DFT results

CaGa2Te4 (space group Cccm, orthorhombic) by r2SCAN+rVV10 → vibrational entropy S_vib at T = 50 K 51.1 J/(mol K), vibrational entropy S_vib at T = 100 K 126.7 J/(mol K), vibrational entropy S_vib at T = 200 K 231.0 J/(mol K), vibrational entropy S_vib at T = 298 K 296.8 J/(mol K), vibrational entropy S_vib at T = 600 K 417.2 J/(mol K), vibrational entropy S_vib at T = 1000 K 505.4 J/(mol K)